First-principles data

Calculations on Zn$_5$PdIr (P4/mmm, no. 123) with r²SCAN yield an absorption of a small sphere in water (400 to 700 nm) of 23 μm²/μm³ and an absorption of a small sphere in water (700 to 1350 nm) of 3.8 μm²/μm³.

Calculations on Zn$_4$Pt$_3$MgSr$_2$ (P$\bar{4}$m2, no. 115) with r²SCAN yield an absorption of a small sphere in water (400 to 700 nm) of 24 μm²/μm³ and an absorption of a small sphere in water (700 to 1350 nm) of 5.3 μm²/μm³.